DFT results

Within r2SCAN+rVV10 with HSE06 band edges, a film of cubic TiNiSn (100) on monoclinic Al₂O₃ (100) is found to have a valence band discontinuity ΔEv (positive if higher in the film) of 3.97 eV and a conduction band discontinuity ΔEc (positive if higher in the film) of -2.07 eV.

Within r2SCAN+rVV10 with HSE06 band edges, a film of cubic ZnSe₂ (100) on tetragonal LaOF (001) is found to have a valence band discontinuity ΔEv (positive if higher in the film) of 2.32 eV and a conduction band discontinuity ΔEc (positive if higher in the film) of -2.42 eV.

a film of tetragonal AgInS₂ (110) on tetragonal AlInP₂ (100) [zincblende (110)], coincidence cell 3 was studied in r2SCAN+rVV10 with dielectric-dependent hybrid r2SCAN band edges (remark: this method missed its lab check), where its valence band discontinuity ΔEv (positive if higher in the film) equals -0.37 eV and its conduction band discontinuity ΔEc (positive if higher in the film) equals -0.98 eV.

a film of rhombohedral Bi₂Te₂S (0001) on rhombohedral KPrO₂ (101̄4), coincidence cell 2 was studied in r2SCAN+rVV10 with HSE06 band edges (remark: 4f levels left out), where its valence band discontinuity ΔEv (positive if higher in the film) equals 0.503 eV and its conduction band discontinuity ΔEc (positive if higher in the film) equals -4.29 eV.

a film of rhombohedral NaInSe₂ (011̄2) on α-BaCu₂S₂ (101) was studied in r2SCAN+rVV10 with HSE06 band edges, where its valence band discontinuity ΔEv (positive if higher in the film) equals -1.29 eV and its conduction band discontinuity ΔEc (positive if higher in the film) equals -1.54 eV.

Within r2SCAN+rVV10 with HSE06 band edges, a film of trigonal MgI₂ (0001) on zinc-blende BeTe (110) is found to have a valence band discontinuity ΔEv (positive if higher in the film) of -1.28 eV and a conduction band discontinuity ΔEc (positive if higher in the film) of 0.474 eV.

a film of zinc-blende BeTe (100) on cubic PrN (100) was studied in r2SCAN+rVV10 with HSE06 band edges (remark: 4f levels left out), where its valence band discontinuity ΔEv (positive if higher in the film) equals 0.452 eV and its conduction band discontinuity ΔEc (positive if higher in the film) equals 2.42 eV.

a film of orthorhombic BaCO₃ (101) on cubic CuCl (110) was studied in r2SCAN+rVV10 with HSE06 band edges, where its valence band discontinuity ΔEv (positive if higher in the film) equals -1.39 eV and its conduction band discontinuity ΔEc (positive if higher in the film) equals 2.51 eV.